* Al2GeTe (I-42d): r2SCAN, Reuss's bound at 300 K Reuss bulk modulus at 300 K by r2SCAN 54.1 GPa
* Ca2MnSnCl8 (P2/m): r2SCAN+U+rVV10 largest spin moment within a sphere 4.51 μB